First-principles data

Compound, Space group, Case, Theory, Remark, Result
indium titanate, Pnma, "vacancy on the In sublattice, 4c site (0.1, 0.25, 0.08)", r²SCAN with HSE06 band edges, further charges may be stable, ZPL energy for electron capture by the +1 charge state 1.98 eV; Franck–Condon shift for electron capture at charge +1 1.65 eV; mean phonon energy Eph for capture of an electron by the +1 charge state 55 meV; classical electron capture barrier for charge state +1 0.02 eV
Ni3MnSc2, P6_3/mmc, -, MACE-MPA-0 (machine-learned potential), -, G_VRH 55.04 GPa; isotropic Young's modulus in the Voigt–Reuss–Hill (VRH) scheme 143.5 GPa; elastic constant C11 207.6 GPa; elastic constant C12 71.30 GPa; elastic constant C13 82.84 GPa; elastic constant C33 204.4 GPa
SmZnGa, P63/mmc, -, r2SCAN meta-GGA, -, elastic stiffness constant C11 176 GPa; elastic stiffness constant C12 38.0 GPa; elastic stiffness constant C13 47.0 GPa; elastic stiffness constant C33 97.6 GPa; elastic stiffness constant C44 66.8 GPa
AlAuHf4C2, P-6m2, -, r2SCAN meta-GGA, -, "resistivity × MFP, worst axis 30.5 ×10⁻¹⁶ Ω m²"
Mg2SeCl2, P-3m1, -, PET-OMAD-S+D3(BJ) (machine-learned potential), -, G_VRH 21.91 GPa; isotropic Young's modulus in the Voigt–Reuss–Hill (VRH) scheme 54.73 GPa; elastic constant C11 95.70 GPa; elastic constant C12 26.35 GPa; elastic constant C13 15.36 GPa; elastic constant C33 45.85 GPa
NbWS2Se2, P3m1, -, rVV10, without LO-TO splitting, highest phonon wavenumber at q = 0 (without LO–TO splitting) 378 1/cm
CdDy2Ge2, P4/mbm, hole carriers, r²SCAN + spin-orbit coupling, "The undoped crystal's own electrons and holes change the coefficient by 10 μV/K or more up to 10²¹ per cm³ at 300 K, up to 10²¹ at 600 K and up to 10²¹ at 900 K, and the second set's often at heavier doping and lower temperature too. Those values hang on the overlap, and on giving electrons and holes the same relaxation time. r2SCAN can close a real gap. In the DFT code and without spin-orbit coupling, HSE06 gives these bands no gap", thermopower S with 1e+18 carriers/cm³ at 600 K 2 uV/K; thermopower S with 1e+19 carriers/cm³ at 600 K 2 uV/K; thermopower S with 1e+20 carriers/cm³ at 600 K 2 uV/K; thermopower S with 1e+21 carriers/cm³ at 600 K 2 uV/K
HfNiZn11, C2/m, -, r2SCAN meta-GGA, -, CIE 1976 lightness 79; color coordinate a* 0.00; color parameter b* 0.00; chroma C* 0.00